DFT results

Task: estimate the DFT-r2SCAN result for LiLaAl (Imma) (remark: the magnetic order is undecided).
Answer: total magnetic moment 0.26 μB/formula unit

Q: What does r²SCAN+D3(BJ)-ATM give for TiPd3Zn2 (P4/mmm, no. 123)?
A: The magnetic moment per formula unit is 0.75 μB.

Task: estimate the DFT-r2SCAN result for perovskite ScCrO3.
Answer: magnetic moment 0.00 μB/formula unit

Q: What does DFT-r2SCAN give for C15 ScIr2?
A: The magnetic moment is 0.00 μB per formula unit.